First-principles data

BaCoIn3 (Pm-3m), on the lattice of BaRuIn3 by r2SCAN → density of states within about 0.2 eV of the Fermi energy 0.601 states/eV per atom, maximum local spin moment 1.452 μ_B, isotropically averaged Drude plasma energy 4.029 eV, mean ρ$_{0}$ × λ over crystal directions 20.13 10⁻¹⁶ Ω m²
Sc$_{5}$PdGa$_{4}$ (P4/mmm) by AM05 → density of states within about 0.2 eV of the Fermi energy 0.439 states/eV per atom
HfTaN (Cmmm), keeping the HfZrN lattice by optB86b-vdW → density of states within about 0.2 eV of the Fermi energy 0.553 states/eV per atom
MgLa$_{2}$ (I4/mmm), pressure: 1.5 GPa by PBEsol → density of states within about 0.2 eV of the Fermi energy 1.133 states/eV per atom, mean Fermi velocity ⟨v$_{F}$⟩ 3.586 10⁵ m/s
Pt$_{2}$Pd$_{8}$Bi (100) (C2/m), thickness t = 6.9 Å by PBEsol → density of states within about 0.2 eV of the Fermi energy 1.396 states/eV per atom
Sn3ZnS4 (R-3m) by LDA → density of states within about 0.2 eV of the Fermi energy 0.079 states/eV per atom
Pb$_{2}$VO$_{4}$ (I4/mmm) by optB86b-vdW → density of states within about 0.2 eV of the Fermi energy 0.323 states/eV per atom, spin polarization near E$_{F}$ 86.57 %, maximum local spin moment 0.923 μ_B
Ag$_{5}$Cu$_{3}$ (C2/m) by LDA → density of states within about 0.2 eV of the Fermi energy 0.269 states/eV per atom
MoSi2-type Au$_{2}$Al, under biaxial strain of +1% in the (001) plane by PBEsol → density of states within about 0.2 eV of the Fermi energy 0.249 states/eV per atom, mean Fermi velocity ⟨v$_{F}$⟩ 11.34 10⁵ m/s, strain energy 1.458 meV/atom, mean in-plane normal stress in the tension-positive convention 1.443 GPa
Be$_{2}$Hf (P6/mmm) by PBEsol → density of states within about 0.2 eV of the Fermi energy 0.544 states/eV per atom, mean Fermi velocity ⟨v$_{F}$⟩ 4.857 10⁵ m/s
CuTiS3 (P21/m) by rev-vdW-DF2 → density of states within about 0.2 eV of the Fermi energy 0.360 states/eV per atom
CaAg4P2 (Cmmm), -0.8% biaxial strain in the (001) plane by PBEsol → density of states within about 0.2 eV of the Fermi energy 0.242 states/eV per atom, strain energy 1.012 meV/atom, mean in-plane normal stress in the tension-positive convention -1.181 GPa
alpha-molybdenum diboride (P6/mmm) by rSCAN → density of states within about 0.2 eV of the Fermi energy 0.481 states/eV per atom, mean Fermi velocity ⟨v$_{F}$⟩ 6.602 10⁵ m/s
CuIr$_{2}$ (P$\bar{3}$m1) by PBEsol+SOC → density of states within about 0.2 eV of the Fermi energy 0.758 states/eV per atom
NbAlHfN3 (P3m1, #156) by HSE06 → density of states within about 0.2 eV of the Fermi energy 0.135 states/eV per atom
ordered In$_{1.5}$Al$_{0.5}$NAs (Cm), keeping the Ga$_{3}$AlN$_{2}$As$_{2}$ lattice by HSE06 → density of states within about 0.2 eV of the Fermi energy 0.187 states/eV per atom
TiVGeSi$_{3}$ (C2) by MS2 → density of states within about 0.2 eV of the Fermi energy 0.319 states/eV per atom
ReTa2S4Se2 (P3m1, #156) by HSE06+D3(BJ) → density of states within about 0.2 eV of the Fermi energy 0.406 states/eV per atom, spin polarization near E$_{F}$ -9.33 %, maximum local spin moment 0.601 μ_B
CuInOTe (P4/nmm) by r2SCAN+D4 → density of states within about 0.2 eV of the Fermi energy 0.333 states/eV per atom
UHg$_{2}$ (P6/mmm), biaxially strained by +3.6% in the (0001) plane, cell otherwise fixed by LDA → density of states within about 0.2 eV of the Fermi energy 1.884 states/eV per atom, mean Fermi velocity ⟨v$_{F}$⟩ 1.730 10⁵ m/s, spin polarization near E$_{F}$ 62.73 %, maximum local spin moment 2.568 μ_B
Ir8In (I4/mmm) by TASK → density of states within about 0.2 eV of the Fermi energy 1.079 states/eV per atom
Mg$_{2}$NbPd$_{3}$ (110) (P4/mmm), thickness t = 10.3 Å by r2SCAN (remark: doubtful) → density of states within about 0.2 eV of the Fermi energy 0.482 states/eV per atom
MgRh$_{2}$NiC (P4/mmm), under biaxial strain of -1.6% in the (110) plane by LDA → density of states within about 0.2 eV of the Fermi energy 0.274 states/eV per atom, strain energy 7.460 meV/atom, mean in-plane normal stress in the tension-positive convention -6.279 GPa
ordered Sn$_{0.2}$Ge$_{0.4}$Si$_{0.4}$ (R3m) by PBEsol → density of states within about 0.2 eV of the Fermi energy 0.032 states/eV per atom
Ti$_{5}$Te (C2/m) by r2SCAN+SOC → density of states within about 0.2 eV of the Fermi energy 0.958 states/eV per atom
YInSc$_{2}$Te$_{2}$ (P4mm), under biaxial strain of +1.6% in the (001) plane by r2SCAN+rVV10 → density of states within about 0.2 eV of the Fermi energy 0.869 states/eV per atom
NbAl (P4/nmm) by WC → density of states within about 0.2 eV of the Fermi energy 0.764 states/eV per atom, mean Fermi velocity ⟨v$_{F}$⟩ 3.795 10⁵ m/s
TiTaNbMo$_{6}$ (P312), under biaxial strain of +1.5% in the (0001) plane by v2-sregTM → density of states within about 0.2 eV of the Fermi energy 0.755 states/eV per atom
Ru$_{3}$B (110) (Cmcm), thickness t = 13.3 Å by r2SCAN+D3(BJ)-ATM+SOC → density of states within about 0.2 eV of the Fermi energy 0.902 states/eV per atom
IrPd (P4/mmm) by LDA → density of states within about 0.2 eV of the Fermi energy 1.250 states/eV per atom, mean Fermi velocity ⟨v$_{F}$⟩ 4.018 10⁵ m/s
V$_{6}$AlGe (Pm$\bar{3}$) by PBEsol → density of states within about 0.2 eV of the Fermi energy 1.735 states/eV per atom, spin polarization near E$_{F}$ -2.10 %, maximum local spin moment 0.064 μ_B
Pt2Cu13 (P-1), (001) surface, 10.9 Å film by r2SCAN → density of states within about 0.2 eV of the Fermi energy 0.320 states/eV per atom